According to HSE06 hybrid DFT, chalcopyrite LiGaTe2 has a total magnetic moment of 0.00 μB per formula unit.